| Compound | Space group | Theory | Remark | Magnetic moment [μB per formula unit] |
|---|---|---|---|---|
| HfPSe | P4/nmm, tetragonal | r2SCAN meta-GGA | - | 0.00 |
| In5Cd2Rh4Li9 | R3m, rhombohedral | r2SCAN+rVV10 | - | 0.00 |
| TaMnS4 | C2/m, monoclinic | r2SCAN+rVV10 | - | 3.85 |
| lanthanum stannate | Fd-3m, cubic | HSE06 hybrid DFT | - | 0.00 |
| NaCo2O4 | P21/m | DFT (PBEsol) | the magnetic order is undecided | 0.00 |
| RuRb2Br6 | Fm-3m, cubic | PBEsol+SOC | other calculations of this phase find no net moment | 1.96 |
| tetragonal potassium superoxide | - | vdW-DF3-opt2 | - | 1.00 |
| HfLaO3F | Cc, monoclinic | r2SCAN meta-GGA | - | 0.00 |
| MgNa2Si5O12 | P2/c, monoclinic | r2SCAN meta-GGA | - | 0.00 |
| TiTeS | P3m1, trigonal | r2SCAN+rVV10 | - | 0.00 |
| TcGa2Cl6 | Fm-3m, cubic | r2SCAN meta-GGA | - | 0.00 |
| manganese disilicide | P6_422, hexagonal | HISS | another spin order may be lower | 3.02 |